| Formula | Space group | Functional | Result |
|---|---|---|---|
| Ba2BiTaO6 | P4/mmm, #123 | DFT-PBEsol | volume of the unit cell (Z = 1) 156.2 Å³ |
| Ho2W2C3 | C2/m | DFT-r2SCAN | conventional cell volume (14 atoms) 203.4 Å³ |
| ReB2-type RuB2 | P6_3/mmc, #194 | optB86b-vdW | unit cell volume 53.46 Å³; number of atoms in the cell 6 |
| WMoS4 | P-6m2, #187 | r²SCAN+D3(BJ)-ATM | unit cell volume (6 atoms) 109.1 Å³ |
| chalcopyrite CuGaSe2 | I-42d | PET-OMat-S (machine-learned potential) | volume of the unit cell (16 atoms) 361.9 Å³ |
| RbAsF4 | C2 | DFT-PBEsol | volume of the unit cell (Z = 2) 227.2 Å³ |
| Li2PdAl | F-43m | DFT-PBEsol | conventional cell volume (Z = 4) 220.0 Å³ |
| Y7Ge | P6_3/mmc, #194 | DFT-r2SCAN | cell volume 513.3 Å³; number of atoms in the cell 16 |
| zincblende GaP | F-43m, #216 | DFT-HSE06 | unit cell volume 163.4 Å³; number of formula units Z 4 |
| LaCu4Si2 | Cmmm, #65 | DFT-r2SCAN | conventional cell volume 217.0 Å³; number of atoms in the cell 14 |
| SrLa2S2F4 | I4/mmm, #139 | SevenNet-0+D3(BJ) (machine-learned potential) | conventional cell volume 321.7 Å³; number of atoms in the cell 18 |
| Sc2Te3 | R-3m, #166 | PBE+D3(BJ) | unit cell volume (hexagonal axes, 15 atoms) 426.5 Å³ |
| Co3Pt2PdNi2 | Pmmm, #47 | EAM (force field) | unit-cell volume 98.39 Å³; number of formula units Z 1 |
| CuSe3Br | Pmna, #53 | DFT-r2SCAN | cell volume 529.0 Å³; number of formula units Z 4; volume per atom 26.45 Å³ |
| V12Al3Sn | Fm-3, #202 | DFT-r2SCAN | volume of the conventional unit cell 899.8 Å³; number of formula units Z 4 |
| HfZrSe2Te2 | C2/m | rVV10 | unit-cell volume 349.1 Å³; number of atoms in the cell 12; volume per atom 29.09 Å³ |
| BaTe3 | P-42_1m, #113 | PET-MAD-S 1.6 (machine-learned potential) | volume of the unit cell 285.6 Å³; number of atoms in the cell 8 |
| TiAgZnSn | P4mm | HISS | volume of the unit cell (Z = 1) 71.83 Å³ |
| Sr2CaV2O6 | Imm2 | PBE+U | volume of the unit cell (22 atoms) 306.2 Å³; volume per atom 13.92 Å³ |
| NdCuIn3 | I4mm, #107 | DFT-PBEsol | unit cell volume 230.0 Å³; number of atoms in the cell 10; volume per atom 23.00 Å³ |
| GaIn2N2As | P3m1, #156 | MACE-MPA-0 (machine-learned potential) | unit cell volume (6 atoms) 109.8 Å³; volume per atom 18.30 Å³ |
| Al2NP | R3m | MACE-MPA-0+D3(BJ) (machine-learned potential) | unit cell volume (hexagonal axes, Z = 3) 176.7 Å³ |
| melonite (NiTe2) | - | MACE-MPA-0 (machine-learned potential) | unit cell volume (Z = 1) 70.34 Å³ |
| Ni7As | Fm-3m, #225 | DFT-r2SCAN | cell volume V (Z = 4) 347.8 Å³ |
| rocksalt InP | Fm-3m, #225 | DFT-HSE06 | conventional cell volume (8 atoms) 164.6 Å³; volume per atom 20.58 Å³ |
| YScAuGa | F-43m, #216 | PET-OMAD-S (machine-learned potential) | unit-cell volume 328.4 Å³; number of atoms in the cell 16 |
| Ag2MgHgAs2S6 | P1, #1 | PET-MAD-S 1.6 (machine-learned potential) | volume of the unit cell 270.2 Å³; number of atoms in the cell 12 |
| In3AlSbAs3 | R3m, #160 | r²SCAN+D3(BJ)-ATM | cell volume V (hexagonal axes) 680.4 Å³; number of formula units Z 3; volume per atom 28.35 Å³ |
| ErSi2 | P6/mmm, #191 | r²SCAN+D4 | volume of the conventional unit cell 54.87 Å³; number of atoms in the cell 3 |
| Ba2TiRuO6 | Fm-3m | SevenNet-l3i5 (machine-learned potential) | unit cell volume 529.5 Å³; number of formula units Z 4 |
| HfNbAlC | P6_3mc, #186 | DFT-PBEsol | cell volume 121.4 Å³; number of formula units Z 2; volume per atom 15.17 Å³ |
| MoMn3Ge2C2 | P3m1 | r²SCAN+rVV10 | unit cell volume 92.76 Å³; number of formula units Z 1 |